Within r²SCAN+rVV10, the VC(110) (rock salt structure)/CuPd(110) interface is found to have an interface spacing of 1.83 Å.